Calculations on Zr₇As₂P₂ (space group Imm2, #44) with r2SCAN yield an elastic constant (C11) of 210 GPa, an elastic constant (C12) of 104 GPa, an elastic constant (C13) of 104 GPa, an elastic constant (C22) of 202 GPa, an elastic constant (C23) of 87.7 GPa and an elastic constant (C33) of 238 GPa.

With r2SCAN, we obtain for LaAgNb₂O₇ (space group I-4m2, #119) an elastic constant (C11) of 270 GPa, an elastic constant (C12) of 34.5 GPa, an elastic constant (C13) of 77.1 GPa, an elastic constant (C33) of 119 GPa, an elastic constant (C44) of 6.8 GPa and an elastic constant (C66) of 61.4 GPa.

Calculations on Ca₂YSe₃ (space group Immm, #71) with r²SCAN+rVV10 yield an elastic constant (C44) of 30.8 GPa, an elastic constant (C55) of 69.0 GPa and an elastic constant (C66) of 30.7 GPa.

With r2SCAN, we obtain for Pd3CuAl2 (space group P4/mmm) an elastic constant (C11) of 184 GPa, an elastic constant (C12) of 169 GPa, an elastic constant (C13) of 164 GPa, an elastic constant (C33) of 180 GPa, an elastic constant (C44) of 91.7 GPa and an elastic constant (C66) of 95.3 GPa.

Calculations on La2MgZn4Ga3 (space group P-4m2) with r2SCAN yield an elastic constant (C11) of 139 GPa, an elastic constant (C12) of 29.5 GPa, an elastic constant (C13) of 50.0 GPa, an elastic constant (C33) of 115 GPa, an elastic constant (C44) of 57.6 GPa and an elastic constant (C66) of 48.4 GPa.

With r2SCAN, we obtain for diantimony pentoxide (space group C2/c, #15) an elastic constant (C11) of 303 GPa, an elastic constant (C12) of 79.8 GPa, an elastic constant (C13) of 92.7 GPa, an elastic constant (C22) of 234 GPa, an elastic constant (C23) of 116 GPa and an elastic constant (C33) of 260 GPa.

With r²SCAN+rVV10, we obtain for La₄Te₂SeS (space group P2/m, #10) an elastic constant (C44) of 55.6 GPa, an elastic constant (C55) of 54.9 GPa, an elastic constant (C66) of 35.2 GPa, an elastic constant (C15) of -26.6 GPa, an elastic constant (C25) of 26.7 GPa and an elastic constant (C35) of -0.1 GPa.

Calculations on SrAu4Zn6 (space group P-6m2) with r2SCAN yield an elastic constant (C11) of 115 GPa, an elastic constant (C12) of 88.9 GPa, an elastic constant (C13) of 79.6 GPa, an elastic constant (C33) of 129 GPa and an elastic constant (C44) of 23.1 GPa.